Compound; Space group; Case; Method; Result
eta-Mn3N2; -; neutral Mn vacancy, lattice site 2a (0 0 0), μ_Mn at the Mn-rich limit; r2SCAN; "formation energy before geometry optimization 1.83 eV; ΔM_tot 3.7 μB"
monoclinic Ti4FeS8; C2/m; neutral S vacancy, Wyckoff 4i, x = 0.46, y = 0, z = 0.67, sulfur-rich growth; r2SCAN; "formation energy before geometry optimization 3.51 eV; ΔM_tot -2.3 μB"
monoclinic Nb2O13Se4; Pc; neutral Nb vacancy, lattice site 2a (0.35 0.49 0.89), μ_Nb at the Nb-rich limit; r2SCAN; "formation energy before geometry optimization 18.84 eV; ΔM_tot 1 μB"
KNbS4; C2/c; neutral K vacancy, K-rich; r2SCAN+rVV10; "formation energy before geometry optimization 4.03 eV; ΔM_tot 0.8 μB"
orthorhombic Hg2Er3Li; Cmmm; neutral Er vacancy, Wyckoff position 4j (0, 0.17, 0.5), Er-rich limit; r2SCAN; formation energy before geometry optimization 1.99 eV
Sc4TaRh5; P4/mmm; neutral Rh vacancy, site 2h at 0.5 0.5 0.09, Rh-rich; r2SCAN; "formation energy before geometry optimization 2.14 eV; ΔM_tot 0.0 μB"
infinite-layer CuCaO2; -; neutral O vacancy, O-rich regime; r2SCAN; "formation energy before geometry optimization 3.30 eV; ΔM_tot 0.0 μB"
orthorhombic MoBi2O6; Pca21; neutral Mo vacancy, Mo-rich regime; r2SCAN; "formation energy before geometry optimization 17.55 eV; ΔM_tot 0.0 μB"
orthorhombic MoWS4; Amm2; neutral S vacancy, Wyckoff 4d, x = 0, y = 0.12, z = 0.33, sulfur-rich growth conditions; r2SCAN+rVV10; "formation energy before geometry optimization 3.31 eV; ΔM_tot 0.0 μB"
Cu3InO6; Cmmm; neutral In vacancy, In-rich; r2SCAN; formation energy before geometry optimization 9.15 eV
orthorhombic FeB; Cmcm; neutral Fe vacancy, Fe-rich regime; r2SCAN; "formation energy before geometry optimization 1.97 eV; ΔM_tot -2.3 μB"
orthorhombic GaCoMn2; Imm2; neutral Mn vacancy, Wyck. 2b, frac. coords. 0 0.5 0.25, Mn-rich environment; r2SCAN; "formation energy before geometry optimization 1.75 eV; ΔM_tot 4.5 μB"
tetragonal AlNb5Sb2; I4/mcm; neutral Al vacancy, Al-rich regime; r2SCAN; "formation energy before geometry optimization 3.68 eV; ΔM_tot 0.0 μB"